## zinc-blende CdS in F-43m
r2SCAN+rVV10 results
shear modulus: 16 GPa
Young's modulus: 44 GPa
experiment: CdS (hexagonal, P63mc): shear modulus = 15 GPa (293 K, polycrystal average from single-crystal data), Young's modulus = 42 GPa (polycrystal, 293 K)

## NbIr₃/ZnO(10-10) interface
r2SCAN with HSE06 band edges results
remark: this method failed its lab check
electron barrier: 0.00 eV
hole barrier: 2.49 eV

## rhombohedral CoSc₇Cl₁₂ in R-3, p-type conduction
r2SCAN + spin-orbit coupling results
remark: The undoped crystal's own electrons and holes change the coefficient by 10 μV/K or more up to 10¹⁹ per cm³ at 300 K, up to 10²¹ at 600 K and up to 10²¹ at 900 K, and the second set's often at heavier doping and lower temperature too. Those values hang on the gap, and on giving electrons and holes the same relaxation time. r2SCAN usually makes a gap too narrow. HSE06 gives these bands a gap of 0.65 eV
Seebeck coefficient at 900 K (doping 1e+18 per cm³): 162 μV/K
Seebeck coefficient at 900 K (doping 1e+19 per cm³): 162 μV/K
Seebeck coefficient at 900 K (doping 1e+20 per cm³): 164 μV/K
Seebeck coefficient at 900 K (doping 1e+21 per cm³): 155 μV/K

## cubic KZn₁₃ in Fm-3c
DFT-r2SCAN results
interband ε2 (3 eV): 18
interband ε2 (5 eV): 3.2

## triclinic CuPtF₆ in P-1
DFT-HSE06 results
calculated least direct gap: 3.54 eV
calculated band gap with spin-orbit coupling: 3.52 eV

## PdZn3Al12 in P4/mmm
DFT-r2SCAN results
mean Bader basin volume (Pd): 24.0 Å³
mean Bader basin volume (Zn): 17.3 Å³
mean Bader basin volume (Al): 14.4 Å³

## cubic ReRhCoSi in F-43m
HISS results
lowest optical phonon at the zone centre (negative if imaginary): 193.5 cm⁻¹

## orthorhombic Y₃Au₂Al₇ in Cmmm
DFT-r2SCAN results
interband ε2 (3 eV): 14
interband ε2 (5 eV): 8.4

## NaPrFeH6 in P3m1
r2SCAN shifted to the HSE06 gap results
remark: 4f levels left out
onset of direct absorption at 1 per μm: 3.31 eV
calculated onset above band gap: 0.35 eV
onset of direct absorption at 10 per μm: 3.76 eV
direct absorption at 589 nm: 0.00 per μm
efficiency of an ideal solar cell 0.5 μm thick by direct absorption: 2.3 %

## triclinic KMgH₉C₂O₁₀ in P-1
DFT-r2SCAN results
elastic constant (C24): -23.2 GPa
elastic constant (C25): 6.2 GPa
elastic constant (C26): -7.0 GPa
elastic constant (C34): -19.3 GPa
elastic constant (C35): 7.9 GPa
elastic constant (C36): -6.0 GPa

## monoclinic C₈H₁₅F₃N₄O₄ in P2₁
r2SCAN+rVV10 shifted to the HSE06 gap results
refractive index at 589 nm (at 14° from c): 1.51
refractive index at 589 nm (along b): 1.56
refractive index at 589 nm (at 30° from a): 1.64

## monoclinic C₉H₉ClO₃ in P2₁
r2SCAN+rVV10 results
elastic constant (C46): -2.9 GPa

## rhombohedral BaPdAgIn in R3m
DFT-r2SCAN results
interband ε2 (3 eV): 4.8
interband ε2 (5 eV): 4.0

## orthorhombic BiMgTaO₅ in Pbca
DFT-r2SCAN results
distance to the next valence band: 0.00 eV

## orthorhombic Mg₃Ag₅ in Cmmm
DFT-r2SCAN results
interband ε2 (0.5 eV): 55
interband ε2 (0.75 eV): 15
interband ε2 (1 eV): 5.9
interband ε2 (1.25 eV): 3.5
interband ε2 (1.5 eV): 3.0
interband ε2 (2 eV): 5.5

## hexagonal LaNiP in P6₃/mmc, (10-10) slab, terminated by a half layer of La, with NiP beneath
DFT-r2SCAN results
tensile surface stress averaged over directions: -0.8 N/m

## orthorhombic CaTiO₃ in Cmcm, (110) slab, terminated by 2 O, with O beneath, from the bulk band edges
DFT-r2SCAN results
surface electron affinity: 4.0 eV

## orthorhombic Nd₂Cu₂Cd in Cmmm
DFT-r2SCAN results
mean on site force constant (Nd): 67 N/m
mean on site force constant (Cu): 68 N/m
mean on site force constant (Cd): 42 N/m

## orthorhombic Ru₂Si₃ in Pbcn, phosphorus atom occupying a silicon lattice site (PSi), Wyckoff position 8d at (0.07, 0.21, 0.94), chemical potential limit that minimizes the defect formation energy
r2SCAN with HSE06 band edges results
remark: further charges may be stable
formation energy with Fermi level at valence band top (charge +1): -0.14 eV
formation energy with Fermi level at valence band top (charge 0): 0.94 eV

## rhombohedral V₂PdN in R3m
DFT-r2SCAN results
electrons per atom (filled shells, V 3d): 3.7
band centre from the Fermi level (filled shells, V 3d): -2.59 eV
electrons per atom (filled shells, Pd 4d): 9.2
band centre from the Fermi level (filled shells, Pd 4d): -3.41 eV
electrons per atom (filled shells, N 2p): 4.1
band centre from the Fermi level (filled shells, N 2p): -6.75 eV

## monoclinic AgAlTeS in Cc
r2SCAN+rVV10 results
mean on site force constant (Ag): 48 N/m
mean on site force constant (Al): 166 N/m
mean on site force constant (Te): 128 N/m
mean on site force constant (S): 145 N/m

## rhombohedral InGa₃P₃Sb in R3m, biaxial ε∥ = +0.5%, (0001) plane
DFT (LDA) results
volume: 23 Å³/atom

## cubic Mg₆CBi₂ in Fm-3m, (111) slab
DFT-r2SCAN results
work function: 3.6 eV

## monoclinic BeCdHgS₃ in Cm
DFT-HSE06 results
calculated band gap: 1.8 eV